According to r2SCAN, Nb$_9$Ni$_4$Ge (niobium nickel germanide) (space group I4/mcm, tetragonal) has a V$_{zz}$(Ge) of 11.7 ×10²¹ V/m², a Ge quadrupolar asymmetry parameter η$_Q$ of 0.00, an absolute value of eQV_zz/h at the germanium nucleus of 55.4 MHz and a highest Ge NQR frequency of 9.24 MHz.